Calculated properties

| Formula | Symmetry | System | Method | Remark | Result |
|---|---|---|---|---|---|
| hexagonal Ga$_{2}$S$_{3}$ | - | Sn$_{\mathrm{Ga}}$ defect, 6a (0.01, 0.33, 0) | HSE | further charges may be stable | transition level (+/-) above E$_{v}$ 1.82 eV; transition level (+/-) below E$_{c}$ 1.11 eV |
| YP5 | P21/m | +3% uniaxial strain along [100] | M06-2X | - | computed lowest direct bandgap 3.433 eV |
| W$_{2}$NbB | Cmcm | (0 6 1) face | GGA-PBEsol | - | surface energy σ 3.71 J m-2 |
| largely disordered Ti3Ni on amorphous ZrO2 with 2 O/nm² between them | - | - | r2SCAN with HSE06 band edges | a learned potential made the glass; doubtful | Schottky barrier height for holes 4.289 eV |
| SnNb$_{4}$C$_{2}$Se | P$\bar{6}$m2 | - | r²SCAN | - | 400–700 nm absorption cross section per volume of a sphere in water in the small-particle limit 18 μm²/μm³; 700–1350 nm absorption cross section per volume of a sphere in water in the small-particle limit 4.3 μm²/μm³ |
| Ca2N2Br | C2/c | - | r²SCAN | - | 400–700 nm absorption cross section per volume of a sphere in water in the small-particle limit 1.4 μm²/μm³; 700–1350 nm absorption cross section per volume of a sphere in water in the small-particle limit 18 μm²/μm³ |
| In$_{5}$MnCa | P4/mmm | - | r2SCAN + spin-orbit coupling | - | magnetocrystalline anisotropy K 0.11 MJ/m³; MAE 0.12 meV per magnetic atom; magnetic hardness parameter κ 1.50; theoretical (BH)_max 12 kJ/m³; total spin magnetisation (μ₀M_spin) 0.25 T |
| Au2Ge | Fm-3m | - | BLYP | - | bulk modulus K 59 GPa |
| Sr3NF3 | Pm-3m | - | r²SCAN | - | energy above the ground-state hull 86 meV atom⁻¹; cohesive energy E$_{c}$ 4.75 eV per atom; mass per unit volume 4.07 g/cm^3 |
| Rb$_{2}$Ca$_{2}$SbBi | P4mm | [100] axis strained uniaxially by +3% | r2SCAN+D4 | without LO-TO splitting | highest Γ-point phonon frequency 195 1/cm |
| In$_{8}$Pd$_{6}$Sc | R$\bar{3}$ | - | r²SCAN | - | ρλ figure of merit along the worst transport axis 22.2 ×10⁻¹⁶ Ω m² |
| Pb$_{4}$GeSTe$_{4}$ | I4mm | - | GGA-PBEsol | - | formation energy from the elements -0.30 eV per atom |